{"formula": "Sc3Cu2Ge4", "sg": "C2/m, #12", "xc": "r2SCAN meta-GGA", "number of 4p electrons per germanium atom in filled states": 3.2, "normalized first moment of the occupied Ge 4p projected density of states about E_F [eV]": -3.49}
{"formula": "CaLaPtZn", "sg": "Amm2", "xc": "r2SCAN meta-GGA", "number of 5d electrons per lanthanum atom in filled states": 2.4, "normalized first moment of the occupied La 5d projected density of states about E_F [eV]": -2.22, "number of 4f electrons per lanthanum atom in filled states": 0.2, "normalized first moment of the occupied La 4f projected density of states about E_F [eV]": -2.07, "number of 5d electrons per platinum atom in filled states": 9.1, "normalized first moment of the occupied Pt 5d projected density of states about E_F [eV]": -3.37}
{"formula": "MnPt5Sn", "sg": "P4/mmm, #123", "xc": "r2SCAN meta-GGA", "number of 3d electrons per manganese atom in filled states": 5.5, "normalized first moment of the occupied Mn 3d projected density of states about E_F [eV]": -2.86, "number of 5d electrons per platinum atom in filled states": 9.0, "normalized first moment of the occupied Pt 5d projected density of states about E_F [eV]": -3.19, "number of 5s electrons per tin atom in filled states": 1.4, "normalized first moment of the occupied Sn 5s projected density of states about E_F [eV]": -8.09}
{"formula": "NpFe4Al8", "sg": "I4/mmm, #139", "xc": "r2SCAN meta-GGA", "number of 6d electrons per neptunium atom in filled states": 3.1, "normalized first moment of the occupied Np 6d projected density of states about E_F [eV]": -2.87, "number of 5f electrons per neptunium atom in filled states": 4.1, "normalized first moment of the occupied Np 5f projected density of states about E_F [eV]": -0.90, "number of 3d electrons per iron atom in filled states": 6.9, "normalized first moment of the occupied Fe 3d projected density of states about E_F [eV]": -2.21}
{"formula": "Tl2PbThSe4", "sg": "P2/m, #10", "xc": "r²SCAN+rVV10", "number of 6d electrons per thorium atom in filled states": 2.3, "number of 5f electrons per thorium atom in filled states": 0.6, "centroid of the occupied Th 5f PDOS (E_VBM = 0) [eV]": -1.71, "number of 4p electrons per selenium atom in filled states": 4.5, "centroid of the occupied Se 4p PDOS (E_VBM = 0) [eV]": -2.37}
{"formula": "Ti2Ni2Pd2InAl", "sg": "P-4m2", "xc": "r2SCAN meta-GGA", "number of 5s electrons per indium atom in filled states": 1.2, "normalized first moment of the occupied In 5s projected density of states about E_F [eV]": -6.69, "number of 5p electrons per indium atom in filled states": 2.7, "normalized first moment of the occupied In 5p projected density of states about E_F [eV]": -3.27, "number of 3p electrons per aluminum atom in filled states": 2.6, "normalized first moment of the occupied Al 3p projected density of states about E_F [eV]": -3.47}
{"formula": "Y4Ga5Si2", "sg": "P2/m", "xc": "r2SCAN meta-GGA", "number of 3p electrons per silicon atom in filled states": 2.9, "normalized first moment of the occupied Si 3p projected density of states about E_F [eV]": -3.52}
{"formula": "NbNiAuAl", "sg": "P4mm, #99", "xc": "r2SCAN meta-GGA", "number of 3p electrons per aluminum atom in filled states": 2.5, "normalized first moment of the occupied Al 3p projected density of states about E_F [eV]": -4.66}